When CaRuF6 (R-3) is calculated with DFT-r2SCAN, the molar heat capacity at constant volume at 50 K is 40.0 J/(mol K), the molar heat capacity at constant volume at 100 K is 88.0 J/(mol K), the molar heat capacity at constant volume at 200 K is 142.4 J/(mol K), the molar heat capacity at constant volume at 298 K is 167.2 J/(mol K), the molar heat capacity at constant volume at 600 K is 189.6 J/(mol K) and the molar heat capacity at constant volume at 1000 K is 196.0 J/(mol K). We ran DFT-r2SCAN on O<sub>8</sub>RhSr<sub>4</sub>Ta (#65) and found that its phonon contribution to the entropy (T = 50 K) is 27 J/(mol K), its phonon contribution to the entropy (T = 100 K) is 98 J/(mol K), its phonon contribution to the entropy (T = 200 K) is 234 J/(mol K), its phonon contribution to the entropy (T = 298 K) is 340 J/(mol K), its phonon contribution to the entropy (T = 600 K) is 557 J/(mol K) and its phonon contribution to the entropy (T = 1000 K) is 728 J/(mol K). We ran r2SCAN+rVV10 on BiCa (#12) and found that its E<sub>hull</sub> is 62 meV per atom, its E<sub>coh</sub> per atom is 3.26 eV/atom, its electronic DOS g(E<sub>F</sub>) is 0.20 per eV per atom, its unenhanced Sommerfeld coefficient γ is 0.92 mJ/(mol K²), its crystal density is 6.56 g cm⁻³ and its E<sub>form</sub> (SOC) is -0.867 eV/atom. When Fe<sub>2</sub>NiV (#166) is calculated with PBEsol+DMFT, the Sommerfeld constant is 73.00 mJ/(mol K²).